MgO₁₀V₄ (space group P1̄) by PBEsol => N(E) within ~0.4 eV of EF 0.284 states/eV per atom, near-EF spin polarization 74.30 %, largest local magnetic moment (spin contribution) 0.688 μ_B
CuInO (space group P2₁/m) by r²SCAN => N(E) within ~0.4 eV of EF 0.130 states/eV per atom
La₄PtS₂Se (space group P2/m), substitutional phosphorus impurity at the sulfur site (site 1 of 2), 1 out of 8 by r²SCAN => N(E) within ~0.4 eV of EF 0.664 states/eV per atom
MoO₆SiSn₂ (space group R3) by PBEsol+SOC => N(E) within ~0.4 eV of EF 0.324 states/eV per atom, largest local magnetic moment (spin contribution) 1.579 μ_B, largest single-atom μ_orb (magnitude) 0.089 μ_B
Sr3V2Se7 (space group I4/mmm), at 3 GPa by r²SCAN => N(E) within ~0.4 eV of EF 0.558 states/eV per atom, near-EF spin polarization 70.10 %, largest local magnetic moment (spin contribution) 1.423 μ_B
In₂Ru (space group P4/mmm), neutral indium vacancy, simulation box of 24 atoms by PBEsol => N(E) within ~0.4 eV of EF 0.540 states/eV per atom
HfZr3SeTe7 (space group Pm), Bi substituting for Te (site 5 of 7), 1 in 14 by optB88-vdW => N(E) within ~0.4 eV of EF 0.333 states/eV per atom
Au₆CuV (space group P4/mmm) by rMS-RPBEl => N(E) within ~0.4 eV of EF 0.639 states/eV per atom, largest local magnetic moment (spin contribution) 2.466 μ_B
Al₈PdTi₂ (space group P4/mmm), neutral antisite titanium on the palladium sublattice, simulation box of 44 atoms by HSE06 => N(E) within ~0.4 eV of EF 0.379 states/eV per atom
Mo2PtNiSi2 (space group F-43m) by optPBE-vdW => N(E) within ~0.4 eV of EF 1.039 states/eV per atom, near-EF spin polarization 9.53 %, largest local magnetic moment (spin contribution) 0.874 μ_B
Ag₁₂Ga₃Sn (space group P4/mmm) by HSE06 (remark: doubtful: the k-mesh, or the interpolation on it, may be too coarse) => N(E) within ~0.4 eV of EF 0.302 states/eV per atom
B₃CoHf (space group Cmcm) by r²SCAN => N(E) within ~0.4 eV of EF 0.205 states/eV per atom